Simulation summary

Formula & Symmetry & System & Functional & Remark & Result \\
\hline
YIr$_{3}$B$_{2}$ & P6/mmm & - & DFT-r2SCAN & metallic, and in good metals electrons carry most of the heat & electronic thermal conductivity κ$_{e}$ at 300 K estimated using the Wiedemann-Franz law 15 W/(m K); K/G 1.97; longitudinal wave velocity 5.57 km/s; transverse elastic wave velocity v$_{t}$ 3.07 km/s; average speed of sound 3.42 km/s; Debye temperature 429 K; κ$_{min}$ 1.2 W/(m K) \\
AlAs0.75Sb0.25/In0.0625Al0.75Ga0.1875As on InP(001) & - & - & HSE06 + spin-orbit coupling & - & conduction band offset ΔE$_{c}$ (positive if lower in AlAs$_{0.75}$Sb$_{0.25}$) 0.042 eV; valence band offset ΔE$_{v}$ (positive if lower in In$_{0.0625}$Al$_{0.75}$Ga$_{0.1875}$As) 0.090 eV; theoretical E$_{g}$(AlAs$_{0.75}$Sb$_{0.25}$) 1.500 eV; theoretical E$_{g}$(In$_{0.0625}$Al$_{0.75}$Ga$_{0.1875}$As) 1.632 eV \\
HfZrPdCu & Amm2 & - & DFT-r2SCAN & - & Hf 5d orbital occupancy per atom 3.0; occupied Hf 5d band center relative to the Fermi level -2.32 eV; Zr 4d orbital occupancy per atom 3.1; occupied Zr 4d band center relative to the Fermi level -2.09 eV; Pd 4d orbital occupancy per atom 9.1; occupied Pd 4d band center relative to the Fermi level -4.26 eV \\
Sr$_{2}$CaAsCl$_{3}$ & P4/mmm & - & r2SCAN+rVV10 & - & d$_{NN}$(Ca–As) 2.93 angstrom; d$_{NN}$(Sr–Cl) 2.93 angstrom \\
NaCl-type sodium hydride & - & p-type carriers & r2SCAN + spin-orbit coupling & - & maximum PF/τ at 300 K 55 ×10¹⁰ W/(m K² s); maximum PF/τ at 600 K 110 ×10¹⁰ W/(m K² s); maximum PF/τ at 900 K 130 ×10¹⁰ W/(m K² s) \\
Ti3RuZn2 & P4/mmm & +1% uniaxial strain along [001] & DFT-HSE06 & - & electronic DOS in a window of about ±0.2 eV centered on the Fermi energy 0.214 states/eV per atom \\
BaSrZn2O2Te2 & P3m1 & - & DFT-r2SCAN & signs depend on the cell's orientation & linear electrooptic coefficient r33 (electronic only) -1.34 pm/V; linear electrooptic coefficient r51 (electronic only) -0.10 pm/V; linear electrooptic coefficient r22 (electronic only) 0.21 pm/V; linear electrooptic coefficient r13 (electronic only) -0.08 pm/V \\
MnAs$_{4}$ & C2/m & - & DFT-r2SCAN & - & C44 25.1 GPa; C55 33.1 GPa; C66 30.3 GPa; C15 -21.6 GPa; C25 -11.8 GPa; C35 -12.0 GPa \\